First-principles data

B1 Pt2 Y1 [P6222] / r2SCAN meta-GGA / electron–phonon mass-enhancement parameter λ 0.14 / relative contribution of the three lowest phonon branches to λ 13 % / Tc 0.00 K / anisotropic superconducting transition temperature 0.00 K / γ (with electron-phonon mass enhancement) 2.6 mJ/(K² mol of formula units) / spin-summed Fermi-level DOS 0.24 per eV per atom
LiRh2Si2 [P4/mbm] / r2SCAN meta-GGA / electron–phonon mass-enhancement parameter λ 0.38 / relative contribution of the three lowest phonon branches to λ 48 % / Tc 0.15 K / anisotropic superconducting transition temperature 0.33 K / McMillan Tc 0.20 K / Allen–Dynes Tc 0.20 K
aluminium / r2SCAN meta-GGA / electron–phonon mass-enhancement parameter λ 0.38 / Tc 0.32 K / anisotropic superconducting transition temperature 0.36 K / McMillan Tc 0.38 K / Allen–Dynes Tc 0.38 K / superconducting gap Δ 0.049 meV; vs experiment: electron–phonon coupling constant = 0.38 (by McMillan's formula), superconducting temperature = 1.2 K (cubic)
D024 DyAl3 / r2SCAN meta-GGA / electron–phonon mass-enhancement parameter λ 0.23 / relative contribution of the three lowest phonon branches to λ 11 % / Tc (superconducting, no 4f moments) 0.00 K / anisotropic-gap critical temperature with the 4f electrons treated as non-magnetic 0.00 K / γ (with electron-phonon mass enhancement) 2.7 mJ/(K² mol of formula units) / spin-summed Fermi-level DOS 0.23 per eV per atom
Hf1 Nb15 [Pm-3m] / r2SCAN meta-GGA / electron–phonon mass-enhancement parameter λ 1.87 / relative contribution of the three lowest phonon branches to λ 26 % / Tc 18 K / anisotropic superconducting transition temperature 19 K / McMillan Tc 15 K / Allen–Dynes Tc 17 K
D023 TiAl3 [I4/mmm] / r2SCAN meta-GGA / electron–phonon mass-enhancement parameter λ 0.15 / relative contribution of the three lowest phonon branches to λ 13 % / Tc 0.00 K / anisotropic superconducting transition temperature 0.00 K / γ (with electron-phonon mass enhancement) 3.4 mJ/(K² mol of formula units) / spin-summed Fermi-level DOS 0.31 per eV per atom
Ir4Si5 [P21/m] / r2SCAN meta-GGA / electron–phonon mass-enhancement parameter λ 0.31 / relative contribution of the three lowest phonon branches to λ 31 % / Tc 0.00 K / anisotropic superconducting transition temperature 0.00 K / γ (with electron-phonon mass enhancement) 3.8 mJ/(K² mol of formula units) / spin-summed Fermi-level DOS 0.14 per eV per atom
Al2 Si2 Sr3 [Immm] / r2SCAN meta-GGA / electron–phonon mass-enhancement parameter λ 0.26 / relative contribution of the three lowest phonon branches to λ 12 % / Tc 0.00 K / anisotropic superconducting transition temperature 0.00 K / γ (with electron-phonon mass enhancement) 5.5 mJ/(K² mol of formula units) / spin-summed Fermi-level DOS 0.26 per eV per atom